Calculated properties

| Formula | Symmetry | System | Method | Result |
|---|---|---|---|---|
| GdP5 | P21/m, no. 11 | - | r2SCAN meta-GGA | average QTAIM atomic volume of Gd 17.9 Å³; average QTAIM atomic volume of P 21.3 Å³ |
| WSnSeS3 | - | sheet, on the lattice of WReSeS3 | r2SCAN+rVV10 | N(E) within ~0.2 eV of E_F 0.438 states/eV per atom |
| AuSb5 | C2/m, no. 12 | - | r2SCAN+rVV10 | Au 5d contribution to N(E_F) in states per eV per Au atom 0.11; Sb 5s contribution to N(E_F) in states per eV per Sb atom 0.051; Sb 5p contribution to N(E_F) in states per eV per Sb atom 0.39 |
| (10-10)-oriented hexagonal Be3N2 surface | - | thickness t = 9.8 Å | SCAN+rVV10 | surface IP 5.2 eV |